DFT results

Calculations on CsBaInF6 (Imma) with DFT-r2SCAN yield an average electron effective mass of 0.65 m_e.
Calculations on orthorhombic VRh₂Cu (Pmmn) with DFT-r2SCAN yield an intraband plasma frequency of 3.26 eV, an RMS Fermi velocity of 3.06 ×10⁵ m/s, a λ × ρ0 of 16.1 ×10⁻¹⁶ Ω m², a lowest plasma frequency ωp of 2.96 eV, a maximum plasma energy ħω_p of 3.78 eV and a product of resistivity and electron mean free path along the most favourable axis of 11.4 ×10⁻¹⁶ Ω m².
With r²SCAN+rVV10, we obtain for amorphous Hf68Ta32 oxide (remark: a learned potential made the glass) a Cahill–Pohl κ_min at 300 K of 0.88 W/m-K, a high-temperature amorphous limit of thermal conductivity (Cahill–Pohl) of 0.97 W/m-K, a speed of sound (longitudinal) of 4.56 km/s and a shear wave velocity of 2.39 km/s.
With PBE0, we obtain for monoclinic Zn₂MoO₄(SeO₃) (P2₁) (on the r2SCAN structure) a calculated direct band gap of 6.06 eV.